First-principles data

r²SCAN shifted to the HSE06 gap predicts that AcCuTh$_{2}$N$_{4}$ in #63 has a calculated excess of the optical onset over the energy gap of 0.36 eV, an absorption threshold for vertical transitions at α = 10 μm⁻¹ of 3.23 eV, a linear absorption coefficient (direct transitions, 589 nm) of 0.73 per μm and an ideal PCE at 0.5 μm absorber thickness (direct transitions only) of 18.1 %.

HSE06 with spin–orbit coupling gives p-type carriers in Ca$_{3}$Ta$_{2}$O$_{8}$ in #15 a S at carrier concentration 1e+18 cm⁻³ and T = 900 K of 772 uV/K, a S at carrier concentration 1e+19 cm⁻³ and T = 900 K of 573 uV/K, a S at carrier concentration 1e+20 cm⁻³ and T = 900 K of 374 uV/K and a S at carrier concentration 1e+21 cm⁻³ and T = 900 K of 169 uV/K.

DFT-r2SCAN gives V$_{3}$Rh$_{2}$Pt in #74 an elastic constant C$_{11}$ of 307 GPa, an elastic constant C$_{12}$ of 160 GPa, an elastic constant C$_{13}$ of 199 GPa, an elastic constant C$_{22}$ of 403 GPa, an elastic constant C$_{23}$ of 165 GPa and an elastic constant C$_{33}$ of 293 GPa.

HSE03 predicts that CoAuAgSn$_{2}$(11$\bar{2}$0) in #156 (4.3 Å film) has a magnetic moment per atom of 0.4 μB per atom.